SevenNet-0 (machine-learned potential) gives orthorhombic BeCu2SiSe4 (Amm2, no. 38) a cell volume V (16 atoms) of 321.5 Å³.